Computed values

We ran r²SCAN+rVV10 shifted to the HSE06 gap on PdK2Po2 (Immm) and found that its theoretical excess of the optical onset over the energy gap is 1.39 eV, its threshold energy for direct absorption of 10 per micrometer is 1.79 eV and its photovoltaic efficiency limit of a 0.5 μm film from direct optical transitions is 0.9 %.

When pyrite-type PtN2 (-0.75% uniaxial deformation along [001]) is calculated with DFT-r2SCAN, the wavenumber of the lowest-lying optical phonon at the Brillouin zone centre (negative if imaginary) is 180.7 1/cm, the average ε_∞ is 17.48 and the long-wavelength index of refraction (isotropic average) is 4.181.

When Nb3W3Mo2 (Immm) is calculated with DFT-r2SCAN, the average volume of niobium atoms by Bader partitioning is 14.5 Å3, the average volume of tungsten atoms by Bader partitioning is 18.4 Å3 and the average volume of molybdenum atoms by Bader partitioning is 16.5 Å3.

When Cs2CdNp2Se6 (C2/m) is calculated with r²SCAN+rVV10, the cell volume per atom is 34 Å³ per atom.

When Hf4GeC2 (Cmcm) is calculated with r²SCAN+rVV10, the E_form is -0.9 eV atom⁻¹.

We ran DFT-r2SCAN on Co2FeV (R-3m) and found that its J_s is 0.81 T and its spin polarization of the density of states at the Fermi level is -69 %.

We ran DFT-HSE06 on CrTiO4H (Pmc2_1) and found that its theoretical smallest valence-to-conduction band separation at the same k-point is 3.52 eV.

When InY6P2Se3 (C2/m) is calculated with DFT-r2SCAN, the electric field gradient V_zz at In is 13.8 ×10²¹ V/m², the In quadrupolar asymmetry parameter η_Q is 0.29, the magnitude of e²qQ/h at the In site is 258 MHz, the highest pure quadrupole resonance frequency of indium is 42.7 MHz, the electric field gradient V_zz at P is 0.71 ×10²¹ V/m² and the P quadrupolar asymmetry parameter η_Q is 0.05.

When MoCs2C2O4S5 (Pna2_1) is calculated with DFT-r2SCAN, the ΔE_hull is 110 meV/atom, the E_coh is 4.58 eV atom⁻¹ and the ρ is 3.15 g cm⁻³.

We ran HSE06 with r²SCAN's spin-orbit shift on 1L-molybdenum sulfide selenide/1L-hafnium diselenide and found that its theoretical band gap of HfSe2 is 1.13 eV and its theoretical band gap of MoSeS is 1.94 eV.

When Sm4Re3Al5 (P21) is calculated with DFT-r2SCAN, the cell volume per atom is 20 Å³ per atom.

When the (11-23) surface of Zr2VRe3 (R-3m) is calculated with DFT-r2SCAN, the workfunction is 4.1 eV.

We ran DFT-r2SCAN on Nb5Te4 (I4/m) and found that its K_0 is 81 GPa.

When Pu3NpK3Te8 (R-3m) is calculated with r²SCAN+rVV10, the electron DOS effective mass is 6.5 mₑ, the 300 K effective density of conduction-band states N_C is 4.2e+20 cm^-3, the separation between the lowest conduction band and the next one of the same spin is 0.00 eV, the separation between E_c↑ and E_c↓ is 0.29 eV, the effective mass (holes) is 3.9 mₑ and the valence-band density-of-states effective mass is 4.0 mₑ.

When AlGaZnTe4 (I-4) is calculated with r²SCAN+rVV10, the electron mass m* in the basal (ab) plane is 0.40 mₑ and the electron mass parallel to the c-axis is 0.26 mₑ.

When InSbSeS2 (R3m) is calculated with r²SCAN+rVV10, the E_form is -0.5 eV atom⁻¹.

We ran DFT-r2SCAN on Ga2InMg9 (P4/mmm) and found that its optical absorption per unit volume of a small spherical particle in water between 400 and 700 nm is 7.7 μm²/μm³ and its optical absorption per unit volume of a small spherical particle in water between 700 and 1350 nm is 2.0 μm²/μm³.

When CrSbI6 (C2) is calculated with r²SCAN+U+rVV10, the in-plane hole mass is 1.6 mₑ, the valence-band density-of-states effective mass is 2.0 mₑ, the effective density of states at the valence band edge at 300 K is 7.2e+19 cm^-3, the spacing between the uppermost valence band and the next one of like spin is 0.47 eV and the absolute VBM↑–VBM↓ separation is 0.12 eV.

We ran r²SCAN+rVV10 with HSE06 band edges on a Ge-on-P substitution (Ge_P) in Sr3P4 (Fdd2) (Wyckoff site 16b, x = 0.08, y = 0.5, z = 1.0, growth conditions minimizing the defect formation energy) and found that its formation energy with the Fermi level at midgap is 0.99 eV.

We ran r²SCAN+rVV10 on C16H14Cr2O4Se (C2/c) and found that its Cr 3d electron count per atom (filled states) is 5.1, its occupied Cr 3d band center relative to the valence band maximum is -1.73 eV, its H 1s electron count per atom (filled states) is 0.6, its occupied H 1s band center relative to the valence band maximum is -6.23 eV, its C 2p electron count per atom (filled states) is 2.7 and its occupied C 2p band center relative to the valence band maximum is -5.43 eV.

When Sn2AlMgBa (I-4m2) (strained +0.75% in shear between [001] and [100]) is calculated with DFT-HSE06, the wavenumber of the lowest-lying optical phonon at the Brillouin zone centre (negative if imaginary) is 41.57 1/cm.

When tetragonal strontium disulfide (001) with a rock-salt magnesium oxide (100) overlayer, coincidence cell 2 is calculated with r²SCAN+rVV10, the work per unit area to separate the interface into two free surfaces is 0.299 J m⁻², the shortest film–substrate distance is 2.85 angstrom and the interface dipole potential is -0.109 eV.

When GaIn3Sc4 (P4/mmm) is calculated with DFT-r2SCAN, the electric field gradient V_zz at Ga is -8.82 ×10²¹ V/m², the Ga quadrupolar asymmetry parameter η_Q is 0.00, the magnitude of e²qQ/h at the Ga site is 36.5 MHz and the highest pure quadrupole resonance frequency of gallium is 18.2 MHz.

We ran DFT-r2SCAN on CdIn2GeN4 (I-42m) (at 300 K) and found that its κ_L,a is 37 W/mK, its κ_lat (b axis) is 37 W/mK and its c-axis phonon thermal conductivity k_ph is 33 W/mK.

We ran WC on GaVHf (Imma) and found that its electronic DOS in a window of about ±0.4 eV centered on the Fermi energy is 0.939 states/eV per atom.

When Zn4Ti5Zr (P4/mmm) is calculated with DFT-r2SCAN, the average volume of titanium atoms by Bader partitioning is 13.3 Å3 and the average volume of zinc atoms by Bader partitioning is 18.8 Å3.

When Fe substituting for Pt in Pt2Sn3 (P63/mmc) (25% Fe) is calculated with DFT-HSE06, the electronic DOS in a window of about ±0.4 eV centered on the Fermi energy is 0.279 states/eV per atom, the degree of spin polarisation around E_F is -0.95 %, the total spin moment per cell is 2.902 μB and the largest atomic spin magnetic moment is 3.157 μB.

We ran r²SCAN+rVV10 on (Ta2O5)0.399(ZrO2)0.601 glass (remark: a learned potential made the glass) and found that its 300 K min. thermal conductivity (Cahill-Pohl) is 0.90 W/mK, its κ_min (Cahill-Pohl, high-T limit) is 0.99 W/mK, its longitudinal sound velocity v_l is 4.70 km s⁻¹ and its transverse sound speed c_T is 2.54 km s⁻¹.

We ran r²SCAN+rVV10 on Ag3TeBr2Cl6 (C2/m) and found that its J_s is 0.017 T and its spin polarization of the density of states at the Fermi level is -33 %.

We ran r²SCAN+rVV10 with HSE06 band edges on C on N's site in SrCa2BiN (P4/mmm) (in the growth that favours it most) and found that its formation energy with the Fermi level at midgap is 1.44 eV.

When AuBiCaSe3 (P2_1/m) is calculated with r²SCAN+rVV10, the bulk-to-shear modulus ratio is 2.42, the v_l is 3.24 km s⁻¹, the transverse elastic wave velocity v_t is 1.67 km s⁻¹, the average speed of sound is 1.87 km s⁻¹, the Debye characteristic temperature is 192 K and the theoretical minimum κ_L is 0.44 W/mK.

When a Lu-on-Sc substitution (Lu_Sc) (site 2 of 3) in InSc2YN4 (C2/m) (1 out of 12) is calculated with DD-RSH-CAM, the theoretical largest spacing between adjacent energy levels near the Fermi level is 2.006 eV and the theoretical ε(lowest unoccupied) − ε(highest occupied) is 2.006 eV.